At the time-dependent r2SCAN level, CdSiP2 in I-42d shows a main peak of electron energy loss by TDDFT of 17.0 eV.